Simulation summary

With PBEsol+DMFT at 600 K, paramagnetic, we obtain for CuO4Y2 [I4/mmm] (double counting: following, kelvin: 600) a DMFT bandgap Eg in the PM phase of 0.0 eV, a maximum persistent local moment μ_loc (one Cartesian component, paramagnetic DMFT) of 0.3 μ_B and a largest equal-time local moment along one axis in DMFT of 0.81 μ_B.